r²SCAN run on Al₄DyLa (space group F-43m) finished: α²F-weighted log-average phonon energy from r2SCAN = 16.0 meV, clean-limit London penetration depth (r2SCAN) = 77 nm, intrinsic coherence length ξ_0 = 17 nm, superconducting gap variation over the Fermi surface (r2SCAN) = 11 %, λ⟨ω²⟩ (r2SCAN) = 429 meV²
r²SCAN run on RaAcPt2 (space group P21/m) finished: α²F-weighted log-average phonon energy from r2SCAN = 6.9 meV, λ⟨ω²⟩ = 16 meV²
r²SCAN run on AgAu₂ (space group I4/mmm) finished: α²F-weighted log-average phonon energy from r2SCAN = 9.1 meV, λ⟨ω²⟩ = 23 meV²
r²SCAN run on IrTcZr₂ (space group Fm-3m) finished: α²F-weighted log-average phonon energy from r2SCAN = 20.4 meV, λ⟨ω²⟩ = 66 meV²